InLi2NaP2 (I-42d) by r2SCAN+rVV10 -> unit cell volume (24 atoms) 479.5 Å³, volume per atom 19.98 Å³
B2LaN3 (Cmc21) by DFT (r2SCAN) -> volume of the unit cell 271.9 Å³, number of formula units Z 4
CeK2O8P2 (I41/amd) by revTPSS -> conventional cell volume (Z = 4) 847.1 Å³
C15H14CoN2O4 (P-1) by r2SCAN+rVV10 -> conventional cell volume (72 atoms) 678.2 Å³, volume per atom 9.420 Å³
BaO6PbTi2 (P4mm) by r2SCAN+rVV10 -> unit cell volume (10 atoms) 125.1 Å³
O2Si (I41/amd) by DFT-PBE -> cell volume 106.3 Å³, number of atoms in the cell 12
AlGaS2Te (Imm2) by DFT (r2SCAN) -> unit-cell volume 516.7 Å³, number of atoms in the cell 20
YPd2Ga (Pnma) by DFT-PBE -> unit cell volume (16 atoms) 297.6 Å³
Ca2Fe3O8 (P-1) by DFT (r2SCAN) -> cell volume V 150.4 Å³, number of formula units Z 1, volume per atom 11.57 Å³
Cu3Fe2Ni3 (Cmmm) by DFT-PBEsol -> cell volume 176.3 Å³, number of atoms in the cell 16, volume per atom 11.02 Å³
β-Y2Si2O7 (C2/m) by hybrid DFT (HSE06) -> volume of the conventional unit cell 286.0 Å³, number of atoms in the cell 22
HP3-S2Si by PET-MAD-S 1.6 (machine-learned potential) -> volume of the unit cell 268.4 Å³, number of formula units Z 4